DFT results

| Crystal | Symmetry | Theory | Remark | Result |
|---|---|---|---|---|
| CrBrCl2 | C2/m | r2SCAN+U+rVV10 | - | unit cell volume 379.5 Å³; number of atoms in the cell 16 |
| CsGaTe2 (cesium gallium telluride) | C2/c | r2SCAN+rVV10 | - | unit cell volume (16 atoms) 634.4 Å³ |
| YRu2B2 | Fddd | r²SCAN | - | unit cell volume 570.4 Å³; number of atoms in the cell 40 |
| Hf-Mn-Bi compound Hf6MnBi2 | P-62m | r²SCAN | - | unit cell volume 195.9 Å³; number of atoms in the cell 9 |
| RuNi2Si6 (ruthenium nickel silicide) | P-3m1 | r²SCAN | - | unit cell volume 122.2 Å³; number of formula units Z 1 |
| La-Cu-Al compound La2CuAl3 | Cm | HSE06 | - | unit cell volume (12 atoms) 275.1 Å³ |
| Au3Sb (gold antimonide) | Pmm2 | PET-OMat-S (machine-learned potential) | - | unit cell volume 80.64 Å³; number of formula units Z 1 |
| CsCl-type RhGa | - | revTPSS | - | unit cell volume 26.84 Å³; number of atoms in the cell 2; volume per atom 13.42 Å³ |
| Ca3Sc3Si2TaO14 | P321 | HSE06 | - | unit cell volume (23 atoms) 301.3 Å³; volume per atom 13.10 Å³ |
| Ca2SnO4 | Pbam | r²SCAN | - | unit cell volume (14 atoms) 182.3 Å³ |
| Ir-Pt-Pd compound IrPt2Pd | P4/mmm | PET-OMat-S (machine-learned potential) | - | unit cell volume 60.93 Å³; number of formula units Z 1; volume per atom 15.23 Å³ |
| TiAg3 | P63/mmc | SevenNet-l3i5 (machine-learned potential) | - | unit cell volume (8 atoms) 141.5 Å³; volume per atom 17.69 Å³ |
| beta-tin-type indium antimonide | - | r2SCAN+rVV10 | - | unit cell volume 108.3 Å³; number of formula units Z 2 |
| rock-salt tantalum carbide | Fm-3m | PBEsol | - | unit cell volume (8 atoms) 87.74 Å³ |
| Mn-Fe-Co-Ni compound Mn3Fe4Co2Ni | Pmmm | PBEsol | doubtful | unit cell volume 103.7 Å³; number of atoms in the cell 10 |
| yttrium monocarbide | Cmcm | r²SCAN | - | unit cell volume (8 atoms) 129.3 Å³ |